Calculated properties

With r2SCAN+rVV10, we obtain for the 121Sb nuclear gamma resonance (NGR) spectrum of rhombohedral C₂₁H₃₀AgF₆Sb [R3, rhombohedral] a Sb Mössbauer isomer shift with respect to InSb of 9.93 mm/s, an antimony nuclear quadrupole coupling e²Qq of 0.12 mm/s, a principal component of the electric field gradient at the antimony site of -0.27 ×10²¹ V/m² and an EFG asymmetry parameter η at the Sb site of 0.00.
Calculations on the 121Sb Mössbauer spectrum of Sb2I2F11 [C2] with r2SCAN+rVV10 yield a Sb Mössbauer isomer shift with respect to InSb of 9.55 mm/s, an antimony nuclear quadrupole coupling e²Qq of -8.07 mm/s, a principal component of the electric field gradient at the antimony site of 18.4 ×10²¹ V/m² and an EFG asymmetry parameter η at the Sb site of 0.05.
With r²SCAN, we obtain for the 121Sb Mössbauer spectrum of SbP2O7 [P21/c] a Sb Mössbauer isomer shift with respect to InSb of -3.25 mm/s, an antimony nuclear quadrupole coupling e²Qq of -1.51 mm/s, a principal component of the electric field gradient at the antimony site of 3.44 ×10²¹ V/m² and an EFG asymmetry parameter η at the Sb site of 0.40.
With r²SCAN, we obtain for the 121Sb nuclear gamma resonance (NGR) spectrum of monoclinic gold tin antimonide (Au₄Sn₂Sb) [P2₁/m, monoclinic] a Sb Mössbauer isomer shift with respect to InSb of -2.77 mm/s, an antimony nuclear quadrupole coupling e²Qq of -3.97 mm/s, a principal component of the electric field gradient at the antimony site of 9.05 ×10²¹ V/m² and an EFG asymmetry parameter η at the Sb site of 0.78.
With r²SCAN, we obtain for the 121Sb nuclear gamma resonance (NGR) spectrum of orthorhombic Sc₄InSbO [Cmcm, orthorhombic] a Sb Mössbauer isomer shift with respect to InSb of 1.81 mm/s, an antimony nuclear quadrupole coupling e²Qq of 1.52 mm/s, a principal component of the electric field gradient at the antimony site of -3.46 ×10²¹ V/m² and an EFG asymmetry parameter η at the Sb site of 0.10.
Calculations on the 121Sb nuclear gamma resonance (NGR) spectrum of monoclinic Li₆Mn₅SbO₁₂ [C2, monoclinic] with r²SCAN yield a Sb Mössbauer isomer shift with respect to InSb of 7.66 mm/s, an antimony nuclear quadrupole coupling e²Qq of -4.19 mm/s, a principal component of the electric field gradient at the antimony site of 9.55 ×10²¹ V/m² and an EFG asymmetry parameter η at the Sb site of 0.17.
Calculations on the 121Sb nuclear gamma resonance (NGR) spectrum of tetragonal KSb₄F₁₃ [I4̄, tetragonal] with r²SCAN yield a Sb Mössbauer isomer shift with respect to InSb of -6.87 mm/s, an antimony nuclear quadrupole coupling e²Qq of 16.05 mm/s, a principal component of the electric field gradient at the antimony site of -36.6 ×10²¹ V/m² and an EFG asymmetry parameter η at the Sb site of 0.11.
Calculations on the 121Sb nuclear gamma resonance (NGR) spectrum of hexagonal palladium tin antimonide (Pd₂SnSb) [P6̄m2, hexagonal] with r²SCAN yield a Sb Mössbauer isomer shift with respect to InSb of -0.17 mm/s, an antimony nuclear quadrupole coupling e²Qq of -0.59 mm/s, a principal component of the electric field gradient at the antimony site of 1.34 ×10²¹ V/m² and an EFG asymmetry parameter η at the Sb site of 0.00.
Calculations on the 121Sb nuclear gamma resonance (NGR) spectrum of monoclinic SbAsF₈ [P2₁/m, monoclinic] with r2SCAN+rVV10 yield a Sb Mössbauer isomer shift with respect to InSb of 9.69 mm/s, an antimony nuclear quadrupole coupling e²Qq of -3.22 mm/s, a principal component of the electric field gradient at the antimony site of 7.34 ×10²¹ V/m² and an EFG asymmetry parameter η at the Sb site of 0.52.
With r²SCAN, we obtain for the 121Sb nuclear gamma resonance (NGR) spectrum of orthorhombic TlGaSb₂O₈ [Cmmm, orthorhombic] a Sb Mössbauer isomer shift with respect to InSb of 7.91 mm/s, an antimony nuclear quadrupole coupling e²Qq of -4.74 mm/s, a principal component of the electric field gradient at the antimony site of 10.8 ×10²¹ V/m² and an EFG asymmetry parameter η at the Sb site of 0.65.
Calculations on the 121Sb nuclear gamma resonance (NGR) spectrum of hexagonal Rb₂Zn₂SbAs [P6̄m2, hexagonal] with r2SCAN+rVV10 yield a Sb Mössbauer isomer shift with respect to InSb of 1.49 mm/s, an antimony nuclear quadrupole coupling e²Qq of 2.13 mm/s, a principal component of the electric field gradient at the antimony site of -4.86 ×10²¹ V/m² and an EFG asymmetry parameter η at the Sb site of 0.00.
With r²SCAN, we obtain for the 121Sb nuclear gamma resonance (NGR) spectrum of tetragonal strontium palladium indium antimonide (Sr₂Pd₄In₃Sb) [P4̄m2, tetragonal] a Sb Mössbauer isomer shift with respect to InSb of 0.67 mm/s, an antimony nuclear quadrupole coupling e²Qq of 5.90 mm/s, a principal component of the electric field gradient at the antimony site of -13.4 ×10²¹ V/m² and an EFG asymmetry parameter η at the Sb site of 0.00.